Simulation summary

When rutile WO2 (space group P42/mnm) is calculated with TM (remark: doubtful: it includes the strain energy of another functional's geometry), the energy relative to the R3m phase is 90.62 meV per atom.